First-principles data

Crystal	Space group	System	Theory	Remark	Result
Nb₃Pt₄	I4/mmm, no. 139	-	LAK	doubtful: it includes the strain energy of another functional's geometry	formation energy per atom -0.66 eV/atom
CaPt₂Cu₃	P6/mmm, no. 191	-	r²SCAN	-	perceptual lightness L* 78; CIELAB red-green coordinate a* 2; CIELAB yellow-blue coordinate b* 8; C*ab 8
HfAs₂	P4/nmm, no. 129	-	r²SCAN	-	Re(ε) at 633 nm 7.8; Im(ε) at 633 nm 21
K₃AsS₄	Pnma, no. 62	(011) face, terminated by half a plane of S over S, from the bulk band edges	r²SCAN+rVV10	-	valence band maximum below the vacuum level 5.76 eV